compound; symmetry; theory; result
Ir5Hf4Mg; P4/mmm; DFT-r2SCAN; "unscreened plasma energy of free electrons 5.39 eV; least unscreened plasma energy over polarisations 1.38 eV; lowest plasmon 16.12 eV; plasmonic quality −ε1/ε2 at 633 nm 0.11; sunlight absorbed by an opaque piece 41 %; daylight through a 10 nm film 35 %"
La2SbS; R-3m; r2SCAN+rVV10; "unscreened plasma energy of free electrons 3.56 eV; least unscreened plasma energy over polarisations 3.43 eV; lowest plasmon 1.26 eV; width of clear window above plasmon 0.00 eV; sunlight absorbed by an opaque piece 63 %; daylight through a 10 nm film 53 %"
Nb5Ti5P6; Amm2; DFT-r2SCAN; "unscreened plasma energy of free electrons 2.03 eV; least unscreened plasma energy over polarisations 1.88 eV; lowest plasmon 20.92 eV; plasmonic quality −ε1/ε2 at 633 nm 0.05; sunlight absorbed by an opaque piece 40 %; daylight through a 10 nm film 20 %"
Ga2AuNiSr; P4/nmm; DFT-r2SCAN; "unscreened plasma energy of free electrons 4.76 eV; least unscreened plasma energy over polarisations 3.27 eV; lowest plasmon 12.44 eV; plasmonic quality −ε1/ε2 at 633 nm 0.83; sunlight absorbed by an opaque piece 33 %; daylight through a 10 nm film 33 %"